| Crystal | Symmetry | Method | Sommerfeld parameter γ [mJ/(mol K²)] |
|---|---|---|---|
| Zr₂RhP | Amm2 | PBEsol+DMFT | 7.316 |